When Zr3Rh4 (No. 148) is calculated with DFT-r2SCAN, the cell volume per atom is 17 A^3/atom.

When BaCu5Ga2 (No. 71) is calculated with DFT-r2SCAN, the occupation n_5p per Ba atom is 5.9, the centroid of the occupied Ba 5p PDOS (EF = 0) is -13.11 eV, the occupation n_3d per Cu atom is 9.8, the centroid of the occupied Cu 3d PDOS (EF = 0) is -2.95 eV, the occupation n_4s per Ga atom is 1.5 and the centroid of the occupied Ga 4s PDOS (EF = 0) is -6.29 eV.

When PTeCl9 (Ima2) is calculated with r²SCAN+rVV10, the energy above the convex hull is 0.0 meV atom⁻¹, the E_coh per atom is 2.47 eV/atom, the density is 2.61 g/cc and the energy of formation including the spin-orbit interaction is -0.843 eV/atom.

We ran DFT-r2SCAN on BaGa2As2 (No. 10) (temperature: 600, doping: 19) and found that its Fermi surface complexity factor at an electron concentration of 10¹⁹ cm⁻³ and 600 K is 2.4, its n-type PF_best/PF_worst at 600 K and the optimal doping for the best axis is 9.6, its complexity factor at 600 K under 10¹⁹ cm⁻³ hole doping is 1.0, its p-type power factor anisotropy at 600 K (best-axis peak over worst-axis value at the same doping) is 4.8 and its two-signed Seebeck coefficient at 600 K is 90 uV/K.